DFT results

Bi1 La5 Sb4 (Immm); r2SCAN+rVV10; formation energy per atom -1.48 eV atom⁻¹
Cr1 Ru3 V4 (Pmmm); DFT-r2SCAN; formation energy per atom -0.30 eV atom⁻¹
Ba1 Se1 Te1 (C2); r2SCAN+rVV10; average QTAIM charge of Ba 1.43 e; average QTAIM charge of Te -0.56 e; average QTAIM charge of Se -0.87 e
ordered Ba₃Sb₀.₅P₁.₅ (P2₁/m), at 600 K; r2SCAN+rVV10; frequency at which the normalised accumulated lattice thermal conductivity reaches 50% 27 cm⁻¹; frequency at which the normalised accumulated lattice thermal conductivity reaches 90% 75 cm⁻¹
C₁₂H₁₁Cl₂MnN₅O (Cc); r2SCAN+rVV10; energy above the ground-state hull 251 meV atom⁻¹; cohesive energy (E_coh) 4.92 eV atom⁻¹; density 1.76 g cm⁻³
ScNi2RuB (P4/mmm); DFT-r2SCAN; electric field gradient V_zz at Sc 2.27 ×10²¹ V/m²; quadrupole asymmetry parameter for scandium 0.00; modulus of the scandium nuclear quadrupole coupling e²Qq/h 12.1 MHz; highest-frequency Sc NQR line 2.59 MHz; electric field gradient V_zz at Ni 1.26 ×10²¹ V/m²; quadrupole asymmetry parameter for nickel 0.97
ordered Al₀.₂₅In₀.₅Ga₀.₂₅Se₀.₅S₀.₅ (Cm); TPSSh; calculated band gap E_g 2.28 eV
Fd-3m ScNi2(100) on Cmcm InBr(010); r2SCAN+rVV10 with HSE06 band edges (remark: this method failed a lab check: a barrier's change between two metals on one substrate); Schottky barrier to the conduction band 0.527 eV; Schottky barrier to the valence band 0.779 eV
TaNbCo2SiGe (I-4); DFT-PBEsol (remark: doubtful); direction-averaged hole mass m_h (harmonic mean) 0.604 m_0
Al3 Cu1 Y2 (P3m1); DFT-r2SCAN; resistivity–mean free path product along the worst axis 69.2 ×10⁻¹⁶ Ω m²
B2 Ba1 Hf1 O6 (R3̄); rSCAN; electron effective mass m* 1.16 m_0
Cs1 Sc1 Se2 (R3̄m), on the lattice of CsScS2; LAK; calculated direct gap E_g,dir 2.560 eV